Crystal, Symmetry, Case, Theory, Result
V₀.₇₅La₀.₂₅Pd₃, Pm-3m, random solid solution, r2SCAN meta-GGA, volume 15.6 Å³/atom
vertical PtSTe/PtSe₂ heterostructure of monolayers, -, -, HSE06 with r2SCAN's spin-orbit shift, calculated lower sheet's gap 1.741 eV; calculated upper sheet's gap 1.230 eV
Cs₂UO₂(NO₃)₄, P2₁/c, (110) face, r2SCAN+rVV10, surface energy 0.28 J/m2
Sc₄NiPt₅, C2/m, -, r2SCAN meta-GGA, resistivity times mean free path along worst axis 20.7 ×10⁻¹⁶ Ω m²
Tb(SeO₃)Cl, Pnma, -, r2SCAN meta-GGA, elastic constant (C11) 36.5 GPa; elastic constant (C12) 11.8 GPa; elastic constant (C13) 38.5 GPa; elastic constant (C22) 170 GPa; elastic constant (C23) 26.6 GPa; elastic constant (C33) 115 GPa
Ru alloyed with K (T = 400 K), -, -, r2SCAN meta-GGA, free energy of segregation to grain boundaries -0.898 eV; segregation energy at the deepest site -2.336 eV; volume added per dissolved atom 9.027 Å³
beta-B₃Si, -, "O substitutional on B (OB) (site 2 of 4), 1 in 48", SevenNet-0 (machine-learned potential), substitution energy 0.12 eV
SrSb₃Te₆, P2₁/m, -, r2SCAN+rVV10, resistivity times mean free path along worst axis 214 ×10⁻¹⁶ Ω m²